When HfZr in P$\bar{6}$m2, hexagonal is calculated with PBEsol, the volume of the conventional unit cell is 44.04 Å³ and the number of formula units Z is 1. When Sr$_{2}$CeTaO$_{6}$ in C2/m, monoclinic is calculated with r2SCAN+U, the unit cell volume is 299.6 Å³, the number of formula units Z is 2 and the volume per atom is 14.98 Å³.